Calculated properties

With r²SCAN, we obtain for monoclinic B₂O₃ (boron oxide) (Cc) a conventional cell volume (40 atoms) of 904.8 Å³ and a volume per atom of 22.62 Å³. Calculations on tetragonal Ca₂GaSbO₆ (P4/mmm) with PBE yield a conventional cell volume (Z = 1) of 122.8 Å³. With r²SCAN, we obtain for tetragonal Ni₁₅Zn₄Sb (P4/mmm) a conventional cell volume (20 atoms) of 226.6 Å³ and a volume per atom of 11.33 Å³. Calculations on CeNi4Ge (Cmmm) with PBE yield a conventional cell volume (Z = 2) of 172.6 Å³.